- BaNiCuAl₅ [Imm2]: DFT (r2SCAN) ε″ (interband, 0.5 eV) 39, ε″ (interband, 0.75 eV) 28, ε″ (interband, 1 eV) 24, ε″ (interband, 1.25 eV) 22, ε″ (interband, 1.5 eV) 20, ε″ (interband, 2 eV) 24
- CaY2HfSe6 [Cmcm]: DFT (r2SCAN) formation energy from the elements -2.00 eV/atom
- K2SnHfSe4 [P2/m]: DFT-LDA volume 26.3 A^3/atom
- Zn₂Ge₂SbAs₃ [C2]: hybrid DFT (HSE06) ΔE_mix vs. I4̄2d ZnGeAs₂ and I4̄2d ZnGeSb₂ 16.97 meV atom⁻¹
- non-crystalline Te-Ge-As (21 at.% Ge and 7 at.% As, balance Te): r²SCAN+D3 (remark: a learned potential made the glass) energy of formation (E_form) 0.067 eV/atom
- Ca2Ti2SnO8 [C2/m], (110) surface, 10.5 Å film: DFT (r2SCAN) average nearest-neighbor distance ⟨d_NN⟩ 1.956 Å, geometric slab thickness excluding atomic radii 9.280 Å, minimum interatomic distance 1.716 Å
- SrZrAs₂O₈ [C2/m], at 12 GPa: PET-OMAD-S+D3(BJ) (machine-learned potential) volume 12.1 A^3/atom
- non-crystalline (Al₀.₆₄La₀.₁₈Y₀.₁₈)₂O₃: DFT (r2SCAN) (remark: a learned potential made the glass) ε(0) 12.931
- MnTi₂S₆ [C2/m]: r²SCAN+rVV10 shifted to the HSE06 gap theoretical offset of the absorption onset above the band gap 0.36 eV, lowest photon energy with direct absorption coefficient α_dir ≥ 10 μm⁻¹ 1.16 eV, coefficient of direct absorption for 589 nm light 34 per μm, η_max of an ideal 0.5 μm thick solar cell (direct transitions only) 15.4 %
- Li5AlSi2O8 [C2]: DFT (r2SCAN) convex hull distance ΔE_hull 17 meV atom⁻¹, energy of cohesion 5.50 eV/atom, mass per unit volume 2.52 g/cc
- FeCo8 [I4/mmm], (301) surface: DFT (r2SCAN) surface energy per unit area 2.52 J/m²
- Nb₃Mo₃AlSn [R3]: DFT (r2SCAN) reflectance (λ = 450 nm) 58 %, reflectance (λ = 550 nm) 56 %, reflectance (λ = 633 nm) 56 %, reflectance (λ = 650 nm) 56 %
- ScAu₂In₂ [Pmmn]: DFT (r2SCAN) reflectance (λ = 450 nm) 55 %, reflectance (λ = 550 nm) 60 %, reflectance (λ = 633 nm) 63 %, reflectance (λ = 650 nm) 62 %
- wurtzite cadmium monosulfide: hybrid DFT (HSE06) formation energy from the elements -0.78 eV/atom [observed: formation enthalpy = -162 kJ/mol (α (hexagonal), 298 K)]
- HgCN2 [P21/c], As substituting for C, 1 in 8: r²SCAN+rVV10 energy of substitution 2.80 eV
- LaTl₅Po₄ [C2/m]: r²SCAN+rVV10 shortest Tl–Po distance 3.20 Å, shortest La–Po distance 3.29 Å